Computed values

According to r²SCAN, Y6MgSi2S14 [P3, #143] has a mean Bader basin volume (Y) of 14.5 Å³, a mean Bader basin volume (Mg) of 5.3 Å³, a mean Bader basin volume (Si) of 5.3 Å³ and a mean Bader basin volume (S) of 26.9 Å³.

At the r²SCAN level, CdZnSeS [R3m] shows a lattice thermal conductivity in its best direction at 300 K by the Boltzmann equation in r2SCAN of 5.89 W/(m K).

At the r2SCAN+rVV10 level, the (11-20) facet of In3AsSe3 [R3m, #160] shows a surface ionization energy of 4.85 eV.

At the r²SCAN level, Pd2Au [I4/mmm, #139] shows a mean Bader basin volume (Pd) of 15.1 Å³ and a mean Bader basin volume (Au) of 17.0 Å³.

According to r²SCAN, silver ditungstate (Ag2W2O7) [P-1, #2] has a formation energy of -1.75 eV per atom.

At the r2SCAN+rVV10 shifted to the HSE06 gap level, RbMnSbTe3 [P2_1/m, #11] shows a refractive index at 589 nm (at 21° from c) of 3.28, a refractive index at 589 nm (at 38° from a) of 4.33 and a refractive index at 589 nm (along b) of 4.98.

According to r2SCAN+rVV10, C14H12CoN4 [C2/c, #15] has a bulk over shear modulus of 1.68, a longitudinal sound speed of 4.57 km/s, a transverse sound speed of 2.63 km/s, a mean sound speed of 2.92 km/s, a Debye temperature of 393 K and a minimum lattice thermal conductivity of 1.1 W/(m K).

At the r2SCAN with HSE06 band edges level, a Ta antisite on the vanadium site (Ta_V) in Ta9VO25 [I-4, #82] (growth conditions most conducive to defect formation) shows a formation energy with Fermi level at valence band top (charge +3) of -3.12 eV and a formation energy with Fermi level at valence band top (charge 0) of 0.09 eV.

According to r2SCAN with HSE06 band edges, Ti on 3C-SiC(001) (remark: this method failed its lab check) has an electron barrier of 0.19 eV and a hole barrier of 2.03 eV. As measured, Ti on SiC (3C) has a Schottky barrier for electrons of 0.53 eV (n-type, as-deposited contact). As measured, Ti on SiC (4H) has a Schottky barrier for holes of 2.07 eV ((0001) face, p-type, C-V).

According to r²SCAN, ScMg3Co8 [P3m1, #156] has a field gradient Vzz (Sc) of -0.61 ×10²¹ V/m², a field gradient's asymmetry (Sc) of 0.00, a quadrupole coupling size (Sc) of 3.23 MHz and a highest NQR line (Sc) of 0.693 MHz.

According to DD-r2SCANH with spin-orbit coupling, LaLu(BO3)2 [P2_1/m, #11] has a calculated band gap of 7.41 eV.

At the r²SCAN level, Sr4Ta3O10 [I4/mmm, #139] shows an elastic constant (C11) of 349 GPa, an elastic constant (C12) of 75.6 GPa, an elastic constant (C13) of 96.3 GPa, an elastic constant (C33) of 310 GPa, an elastic constant (C44) of 57.4 GPa and an elastic constant (C66) of 51.6 GPa.

According to optB88-vdW, AuMg4 [I4/mmm, #139] has a density of states within about 0.2 eV of the Fermi level of 0.353 states/eV per atom.

At the r2SCAN with HSE06 band edges level, V on Zn's site in RbZn2(HPO4)(PO4) [P-1] (site 2i at 0.31 0.39 0.89) shows a transition level below conduction band (+3/+2) of 5.92 eV, a transition level above valence band (+2/+1) of 1.55 eV, a transition level below conduction band (+2/+1) of 4.40 eV, a transition level above valence band (+1/0) of 3.98 eV and a transition level below conduction band (+1/0) of 1.98 eV.

At the r2SCAN+U+rVV10 level, CrP5O15 [Pc, #7] shows an electrons per atom (filled shells, Cr 3d) of 4.0, a band centre from the valence band top (filled shells, Cr 3d) of -2.09 eV, an electrons per atom (filled shells, P 3p) of 1.1, a band centre from the valence band top (filled shells, P 3p) of -6.36 eV, an electrons per atom (filled shells, O 2p) of 4.9 and a band centre from the valence band top (filled shells, O 2p) of -3.70 eV.

At the MACE-MPA-0 (machine-learned potential) level, MgPbCdO2ICl [Cm, #8] shows a volume of 24.0 Å³ per atom.